| formula | symmetry | method | bulk elastic modulus [GPa] |
|---|---|---|---|
| Ce1 Ni1 P1 | P6$_3$/mmc | r2SCAN meta-GGA | 107 |